Compound, Symmetry, Case, Method, Result
rock-salt MnO, -, -, spin-polarised G0W0@r2SCAN (with PBE+U's spin-orbit coupling added), "energy separation between spin-up and spin-down conduction band minima from single-shot GW on r2SCAN with SOC 0.00 eV; QP gap E_g (G0W0/r2SCAN, with spin-orbit interaction) 2.81 eV; energy of the lowest unoccupied d level above the conduction band minimum (G0W0 on r2SCAN, with SOC) 1.74 eV"
VSbO4, No. 109, start: r²SCAN, spin-polarised G0W0@r2SCAN (with PBE+U's spin-orbit coupling added), "energy separation between spin-up and spin-down conduction band minima from single-shot GW on r2SCAN with SOC 0.33 eV; energy of the lowest unoccupied d level above the conduction band minimum (G0W0 on r2SCAN, with SOC) 0.56 eV"
FeGa2O4, I41/amd, start: r²SCAN, spin-polarised G0W0@r2SCAN (with PBEsol+U's spin-orbit coupling added), "energy separation between spin-up and spin-down conduction band minima from single-shot GW on r2SCAN with SOC 0.00 eV; energy of the lowest unoccupied d level above the conduction band minimum (G0W0 on r2SCAN, with SOC) 1.78 eV"